triclinic Ag2TaV2S6 [#2]
functional: r2SCAN shifted to the HSE06 gap
computed energy difference ΔE (absorption onset minus band gap): 0.18 eV
direct absorption onset at α = 10 μm⁻¹: 1.42 eV
589 nm absorption coefficient due to k-conserving transitions: 42 per μm
ideal solar cell efficiency η (thickness L = 0.5 μm, direct absorption): 27.4 %

monoclinic Sr2MgAl3 [#8]
functional: r²SCAN
mean energy for a set of vacant lattice sites: 1.31 eV

tetragonal CuHg2AlSe4 [#82]
functional: r2SCAN+SOC
r2SCAN gap with SOC: 0.13 eV

Tl2ZnI4 [P21]
functional: r2SCAN and r2SCAN+rVV10
static k value: 12.2